Computed values

compound	symmetry	functional	result
Ti5NbC3	C2/m	r2SCAN+rVV10	shear modulus 68 GPa; Young's modulus 177 GPa
MgNi₃P₂	#12	r2SCAN	shear modulus 65 GPa; Young's modulus 171 GPa
ScTe₅	#8	r2SCAN+rVV10	shear modulus 17.9 GPa; Young's modulus 44.9 GPa; Poisson ratio 0.26; density 6.24 g/cm³; hydrostatic bulk modulus 29.6 GPa; universal anisotropy index 1.1
CaIr₂Sn₂	#129	r2SCAN	shear modulus 28.4 GPa; Young's modulus 79.1 GPa; Poisson ratio 0.39; density 10.3 g/cm³; hydrostatic bulk modulus 120 GPa; universal anisotropy index 0.36
Er₂NiGe	#11	r2SCAN	shear modulus 48 GPa; Young's modulus 122 GPa
ZrSn3O8	Pmn21	r2SCAN	shear modulus 98 GPa; Young's modulus 255 GPa
ScMgRh₄	#216	r2SCAN	shear modulus 78.2 GPa; Young's modulus 205 GPa; Poisson ratio 0.31; density 8.33 g/cm³; hydrostatic bulk modulus 179 GPa; universal anisotropy index 0.38
Nb2B2C	R-3m	r2SCAN	shear modulus 200 GPa; Young's modulus 492 GPa
ZrIrSn	#189	PBEsol	shear modulus 70 GPa; Young's modulus 185 GPa
AgMnFeO₄	#10	r2SCAN+U	shear modulus 30 GPa; Young's modulus 80 GPa
BaSr₂CoF₈	#10	r2SCAN+U	shear modulus 28.1 GPa; Young's modulus 74.6 GPa; Poisson ratio 0.33; density 4.63 g/cm³; hydrostatic bulk modulus 71.0 GPa; universal anisotropy index 0.24
C₂₆H₈F₂N₄S₄	#2	r2SCAN+rVV10	shear modulus 9.8 GPa; Young's modulus 24.4 GPa; Poisson ratio 0.24; density 1.76 g/cm³; hydrostatic bulk modulus 14.8 GPa; universal anisotropy index 2.2
orthorhombic ZnGeN₂	#33	r2SCAN	shear modulus 104 GPa; Young's modulus 262 GPa
V₂MoGe₂	#127	r2SCAN	shear modulus 90 GPa; Young's modulus 231 GPa
NbWS₄	#187	r2SCAN	shear modulus 27 GPa; Young's modulus 66 GPa
Fe₂Ni₈Ir	#12	r2SCAN	shear modulus 100 GPa; Young's modulus 261 GPa; Poisson ratio 0.30; density 10.4 g/cm³; hydrostatic bulk modulus 221 GPa; universal anisotropy index 1.1